{"formula": "intermetallic PtGa2Al8", "sg": "C2/m, no. 12", "xc": "DFT-r2SCAN", "Fermi-level density of states [per eV per atom]": 0.28}
{"formula": "SrAgScTe3 (strontium silver scandium telluride)", "sg": "Cmcm, no. 63", "xc": "r2SCAN+rVV10", "volume [Å^3/atom]": 28.8}